At the DFT-r2SCAN level, BaAg2As2 in I4/mmm shows a density of 7.06 g/cm³, an energy above competing phases of 18 meV/atom and a states at Fermi level of 0.32 per eV per atom.